PBE predicts that SrBi (P63/mmc) has a calculated band gap of 0.00 eV.